Calculations on LaAlGe (space group I4₁md) ((001)-plane biaxial strain: +3.6%) with DFT-PBEsol yield a mean in-plane stress, positive in tension of 3.979 GPa.

Calculations on zinc-blende ZnS (space group F-43m) (-3% biaxial strain in the (001) plane) with DFT-PBEsol (remark: doubtful) yield a mean in-plane stress, positive in tension of -3.262 GPa.